Crystal  Symmetry  Method  Interband imaginary permittivity ε″ at 0.5 eV  Interband imaginary permittivity ε″ at 0.75 eV  Interband imaginary permittivity ε″ at 1 eV  Interband imaginary permittivity ε″ at 1.25 eV  Interband imaginary permittivity ε″ at 1.5 eV  Interband imaginary permittivity ε″ at 2 eV
intermetallic Ag12ZnSn3  P4/mmm, #123  r2SCAN  81  56  36  21  14  5.8
Sr3CaMg3  Cmmm  r2SCAN  71  30  19  11  8.9  5.8
SrAu4Ge2 (strontium gold germanide)  C2/m, #12  r2SCAN  27  31  27  32  27  22
intermetallic ZrNbW  Imma, #74  r2SCAN  83  58  38  35  29  34
Ca2Ag2Al  Immm  r2SCAN  55  78  41  33  17  9.1
intermetallic BaAu2Ga  Pnma, #62  r2SCAN  61  50  39  28  23  16
intermetallic Mg2RuGa6  P-3m1, #164  r2SCAN  68  60  51  43  35  23
intermetallic Sr2Mg2In3  Cmcm, #63  r2SCAN  59  27  14  9.8  18  29